{"compound": "MgGaON", "space_group": "Pca21", "method": "r2SCAN meta-GGA", "largest linear electro-optic coefficient [pm/V]": 1.23, "(n³r)_max [pm/V]": 10.7, "largest electro-optic n³r normalised to the permittivity along the field [pm/V]": 1.29}
{"compound": "trigonal ScAl2Si2", "space_group": "P-3m1", "method": "DFT-LDA", "min. optical phonon freq. at Γ (imag. as negative) [cm⁻¹]": 158.1}
{"compound": "CaSi on GaN(10-10)", "method": "r2SCAN with HSE06 band edges", "remark": "this method failed its lab check", "n-type SBH [eV]": 0.67, "p-type SBH [eV]": 2.48}
{"compound": "rhombohedral HgZn5S4Te2", "space_group": "R3", "method": "PET-MAD-S 1.6+D3(BJ) (machine-learned potential)", "remark": "without LO-TO splitting", "highest phonon wavenumber at q = 0 (without LO–TO splitting) [cm⁻¹]": 317}
{"compound": "tetragonal BaCu9Ge4", "space_group": "I4/mcm", "system": "(110) face, half a plane of Ba termination above CuGe", "method": "r2SCAN meta-GGA", "isotropic part of the surface stress tensor (positive for tension) [N/m]": 1.0}
{"compound": "trigonal Cs2NiPuO6", "space_group": "P-3m1", "method": "r2SCAN+U", "principal component of the electric field gradient at the cesium site [×10²¹ V/m²]": 5.47, "asymmetry parameter η of the Cs EFG tensor": 0.00, "magnitude of the Cs quadrupole coupling constant [MHz]": 0.454, "highest-frequency Cs NQR line [MHz]": 0.097, "principal component of the electric field gradient at the nickel site [×10²¹ V/m²]": -0.75, "asymmetry parameter η of the Ni EFG tensor": 0.05}
{"compound": "tetragonal Sc5SiTe4", "space_group": "I4/m", "method": "r2SCAN meta-GGA", "C16 [GPa]": 8.0}
{"compound": "monoclinic SiPN3", "space_group": "P2_1", "method": "r2SCAN meta-GGA", "C44 [GPa]": 76.7, "C55 [GPa]": 90.8, "C66 [GPa]": 154, "C15 [GPa]": 3.6, "C25 [GPa]": -2.3, "C35 [GPa]": -1.0}